DFT results

TiV5 (C2/m) was studied in DFT (r2SCAN), where its principal EFG component V$_{zz}$ at the Ti site equals -2.02 ×10²¹ V/m², its EFG asymmetry (Ti) equals 0.45, its magnitude of C$_Q$(Ti) equals 12.1 MHz and its highest Ti NQR frequency equals 2.54 MHz.

tetragonal MgMnNi₂C (P4/mmm, no. 123) was studied in DFT (r2SCAN), where its principal EFG component V$_{zz}$ at the C site equals -1.34 ×10²¹ V/m² and its EFG asymmetry (C) equals 0.00.

orthorhombic Tl$_3$HBr$_4$ (Pmn2$_1$) was studied in r²SCAN+rVV10, where its principal EFG component V$_{zz}$ at the H site equals 0.57 ×10²¹ V/m², its EFG asymmetry (H) equals 0.01, its magnitude of C$_Q$(H) equals 0.039 MHz and its highest H NQR frequency equals 0.029 MHz.

Within DFT (r2SCAN), orthorhombic ZrIn$_2$ (Cmmm) is found to have a principal EFG component V$_{zz}$ at the Zr site of 3.00 ×10²¹ V/m², an EFG asymmetry (Zr) of 0.60, a magnitude of C$_Q$(Zr) of 12.8 MHz and a highest Zr NQR frequency of 3.61 MHz.

Within DFT (r2SCAN), tetragonal Ca$_2$InBiN (P4/mmm) is found to have a principal EFG component V$_{zz}$ at the Ca site of -7.54 ×10²¹ V/m², an EFG asymmetry (Ca) of 0.01, a magnitude of C$_Q$(Ca) of 7.44 MHz, a highest Ca NQR frequency of 1.59 MHz, a principal EFG component V$_{zz}$ at the In site of -15.7 ×10²¹ V/m² and an EFG asymmetry (In) of 0.00.

ScFe3B2 (P6/mmm) was studied in DFT (r2SCAN), where its principal EFG component V$_{zz}$ at the B site equals -0.97 ×10²¹ V/m², its EFG asymmetry (B) equals 0.00, its magnitude of C$_Q$(B) equals 0.954 MHz and its highest B NQR frequency equals 0.477 MHz.

orthorhombic Mg$_2$Pt$_5$Si (Pbam) was studied in DFT (r2SCAN), where its principal EFG component V$_{zz}$ at the Mg site equals 0.65 ×10²¹ V/m², its EFG asymmetry (Mg) equals 0.39, its magnitude of C$_Q$(Mg) equals 3.13 MHz, its highest Mg NQR frequency equals 0.912 MHz, its principal EFG component V$_{zz}$ at the Si site equals 2.98 ×10²¹ V/m² and its EFG asymmetry (Si) equals 0.06.

hexagonal ScNi$_3$Ge$_2$ (P6$_3$/mmc) was studied in DFT (r2SCAN), where its principal EFG component V$_{zz}$ at the Sc site equals -1.54 ×10²¹ V/m², its EFG asymmetry (Sc) equals 0.00, its magnitude of C$_Q$(Sc) equals 8.20 MHz, its highest Sc NQR frequency equals 1.76 MHz, its principal EFG component V$_{zz}$ at the Ge site equals 5.20 ×10²¹ V/m² and its EFG asymmetry (Ge) equals 0.00.

Within DFT (r2SCAN), monoclinic ordered PdSn$_{0.25}$Ge$_{0.75}$ (Pm) is found to have a principal EFG component V$_{zz}$ at the Sn site of -9.75 ×10²¹ V/m² and an EFG asymmetry (Sn) of 0.03.

Within DFT (r2SCAN), trigonal PbBPO$_5$ (P3$_1$21) is found to have a principal EFG component V$_{zz}$ at the Pb site of -15.1 ×10²¹ V/m², an EFG asymmetry (Pb) of 0.20, a principal EFG component V$_{zz}$ at the B site of -0.80 ×10²¹ V/m², an EFG asymmetry (B) of 0.88, a magnitude of C$_Q$(B) of 0.783 MHz and a highest B NQR frequency of 0.440 MHz.

trigonal Rb$_3$As$_2$Br$_9$ (P$\bar{3}$m1) was studied in r²SCAN+rVV10, where its principal EFG component V$_{zz}$ at the As site equals -2.82 ×10²¹ V/m², its EFG asymmetry (As) equals 0.00, its magnitude of C$_Q$(As) equals 21.2 MHz and its highest As NQR frequency equals 10.6 MHz.

Within DFT (r2SCAN), orthorhombic Mn$_5$Ga$_2$B$_2$ (Cmce) is found to have a principal EFG component V$_{zz}$ at the Ga site of -7.10 ×10²¹ V/m², an EFG asymmetry (Ga) of 1, a magnitude of C$_Q$(Ga) of 29.4 MHz, a highest Ga NQR frequency of 16.9 MHz, a principal EFG component V$_{zz}$ at the B site of 0.12 ×10²¹ V/m² and an EFG asymmetry (B) of 0.53.

BaMn2FeH8 (P-3) was studied in DFT (r2SCAN), where its principal EFG component V$_{zz}$ at the Ba site equals -7.69 ×10²¹ V/m², its EFG asymmetry (Ba) equals 0.00, its magnitude of C$_Q$(Ba) equals 43.9 MHz, its highest Ba NQR frequency equals 21.9 MHz, its principal EFG component V$_{zz}$ at the Mn site equals 0.076 ×10²¹ V/m² and its EFG asymmetry (Mn) equals 0.00.

Sr2GaBr (P21/m) was studied in r²SCAN+rVV10, where its principal EFG component V$_{zz}$ at the Ga site equals -5.61 ×10²¹ V/m², its EFG asymmetry (Ga) equals 0.33, its magnitude of C$_Q$(Ga) equals 23.2 MHz, its highest Ga NQR frequency equals 11.8 MHz, its principal EFG component V$_{zz}$ at the Br site equals -1.54 ×10²¹ V/m² and its EFG asymmetry (Br) equals 0.40.

Ta2MnNi9 (P4/mmm) was studied in DFT (r2SCAN), where its principal EFG component V$_{zz}$ at the Ta site equals 1.04 ×10²¹ V/m², its EFG asymmetry (Ta) equals 0.00, its magnitude of C$_Q$(Ta) equals 79.6 MHz, its highest Ta NQR frequency equals 17.1 MHz, its principal EFG component V$_{zz}$ at the Mn site equals 0.32 ×10²¹ V/m² and its EFG asymmetry (Mn) equals 0.00.

Within r²SCAN+U, rhombohedral Zn$_2$FeV$_3$O$_8$ (R$\bar{3}$m) is found to have a principal EFG component V$_{zz}$ at the Zn site of 1.21 ×10²¹ V/m², an EFG asymmetry (Zn) of 0.00, a magnitude of C$_Q$(Zn) of 3.56 MHz, a highest Zn NQR frequency of 1.07 MHz, a principal EFG component V$_{zz}$ at the Fe site of 0.036 ×10²¹ V/m² and an EFG asymmetry (Fe) of 0.00.